Simulation summary

Task: estimate the r²SCAN, against HSE06's band edges result for a missing O atom (V(O)) in 2H-ScCuO₂.
Answer: O vacancy's donor level below the conduction-band bottom 2.50 eV, defect's deepest level, from the nearer band edge 1.17 eV and defect's acceptor level, above the valence-band top 2.95 eV